Simulation summary

compound; space group; theory; DOS at E_F [per eV per atom]
MgGa2Al2; C2/c; r2SCAN; 0.35
Ni₂TeSe; Cm, #8; r2SCAN; 0.61
CaMg2Pd2Sn2; R-3m; r2SCAN; 0.45
Nb₂Pd; Fmmm, #69; r2SCAN; 0.66
Sc₅MgAg₆; Immm, #71; r2SCAN; 0.69
ScMgIr₄Ga₂; P4/mmm, #123; r2SCAN; 0.17
Y4Co3; R-3m; r2SCAN; 0.30
Sr₂Ir₂Cu; Immm, #71; r2SCAN; 0.29
Mg₈Cu₂Al₄Si₇; Pm, #6; r2SCAN; 0.22
MgAgAs; Pnma, #62; r2SCAN; 0.007
Ni₅PdP₂; Immm, #71; r2SCAN; 0.54
La6Mg3Zn; P21/m; r2SCAN; 1.00
CaPt₂Si₂; I4/mmm, #139; r2SCAN; 0.38
Ca₂PtSi₃; Fmmm, #69; r2SCAN; 0.33
Mg₅Pd₄Sn; P4/mmm, #123; r2SCAN; 0.33
La₄ZrSn₃; I4/mcm, #140; r2SCAN; 0.65
La₂Zn₅Si; Cmcm, #63; r2SCAN; 0.48
Hf2Pt9Sn; P4/mmm; r2SCAN; 0.19
Sn₄BiSb; Pmmm, #47; r2SCAN+rVV10; 0.50
HfZrZn17; R3m; r2SCAN; 0.22
Sr₂Ag; C2/m, #12; r2SCAN; 0.77
Mg₃Ni₂Al; Fd3̄m, #227; r2SCAN; 0.43
SrPt3Au2; P6/mmm; r2SCAN; 0.51
Sc₃NbRu₄; I4/mmm, #139; r2SCAN; 0.39
MgAg₄Ga₄; C2/m, #12; r2SCAN; 0.33
HfNbAl; Imma, #74; r2SCAN; 0.89
YPd₄Si₂; P4₂/mnm, #136; r2SCAN; 0.45
YSc₈; I4/mmm, #139; r2SCAN; 0.96
Nb₁₂RuAu₃; Pmmm, #47; r2SCAN; 1.13
Y₃CoAg₂; Cmmm, #65; r2SCAN; 0.61
Pt2CuIn; P4/mmm; r2SCAN; 0.26
Y₄Mg₃; I4/mmm, #139; r2SCAN; 0.64